Simulation summary

N5Nb3TaTi in No. 156 by HSE06 (remark: doubtful: it includes the strain energy of another functional's geometry) => formation energy -1.33 eV/atom